Calculated properties

r2SCAN meta-GGA gives LaScNi2Si2 (space group P-3m1, No. 164) a superconducting transition temperature for μ* = 0.10 of 0.61 K and a superconducting transition temperature for μ* = 0.16 of 0.00 K.

r2SCAN meta-GGA predicts that Nb2VC2 (space group C2/m, No. 12) has a superconducting transition temperature for μ* = 0.10 of 0.78 K and a superconducting transition temperature for μ* = 0.16 of 0.00 K.

r2SCAN meta-GGA predicts that Mo2Si (space group I4/mcm, No. 140) has a superconducting transition temperature for μ* = 0.10 of 7.0 K and a superconducting transition temperature for μ* = 0.16 of 3.5 K.

r2SCAN meta-GGA predicts that monoclinic Nb6C5 (space group C2/m) has a superconducting transition temperature for μ* = 0.10 of 5.5 K and a superconducting transition temperature for μ* = 0.16 of 1.9 K.